Calculated properties

| Compound | Symmetry | Functional | g(EF) [per eV per atom] |
|---|---|---|---|
| Co5As2 | P63cm, No. 185 | r2SCAN | 0.65 |
| Ta2W3Mo2 | C2/m | r2SCAN | 0.44 |